MnAlB (C2/m) by GGA-PBEsol -> cell volume V (12 atoms) 122.7 Å³, volume per atom 10.22 Å³
VCu3O4 (I-42m) by r2SCAN+U -> cell volume V (Z = 2) 187.8 Å³
Pb3P4 (P-43m) by PET-OMat-S (machine-learned potential) -> cell volume V 197.6 Å³, number of formula units Z 1
BeNaAs (P6_3/mmc) by r2SCAN+rVV10 -> volume of the conventional unit cell 110.6 Å³, number of formula units Z 2
C54 TiGe2 by GGA-PBEsol -> unit cell volume (Z = 8) 371.7 Å³
AgAuPt2 (Pmm2) by SevenNet-0 (machine-learned potential) -> unit cell volume 66.72 Å³, number of formula units Z 1
VMoPd (P4/nmm) by SevenNet-0 (machine-learned potential) -> conventional cell volume 88.17 Å³, number of formula units Z 2
rock-salt ScSe by GGA-PBEsol -> volume of the unit cell (Z = 4) 157.1 Å³
CrSrBaO4 (P2_1/m) by SevenNet-0 (machine-learned potential) -> volume of the conventional unit cell 246.9 Å³, number of formula units Z 2, volume per atom 17.63 Å³
InB2P3 (P3m1) by GGA-PBE -> conventional cell volume 97.29 Å³, number of formula units Z 1
ZrIrGa5 (P4/mmm) by r²SCAN -> volume of the unit cell (Z = 1) 119.1 Å³
Al2GaInP4 (Pmm2) by DFT-LDA -> volume of the unit cell 168.2 Å³, number of formula units Z 1
TeO3 (Cmcm) by r2SCAN+rVV10 -> cell volume V 631.7 Å³, number of formula units Z 12, volume per atom 13.16 Å³
BiSeI (Pnma) by rev-vdW-DF2 -> volume of the unit cell 395.4 Å³, number of formula units Z 4
Ra2CrPuO6 (Fm-3m) by r2SCAN+U -> conventional cell volume 589.6 Å³, number of formula units Z 4, volume per atom 14.74 Å³
NiZn2Li3Na3O6 (P31m) by GGA-PBEsol -> cell volume 161.3 Å³, number of formula units Z 1